Computed values

* sodium vanadium bromide (NaV2Br6) (C2/m, #12): r2SCAN+U+rVV10 magnetisation 0.24 T, spin polarisation at Fermi level 100 %
* europium neptunium oxide (EuNpO3) (Pnma, #62): r2SCAN+U magnetisation 1.49 T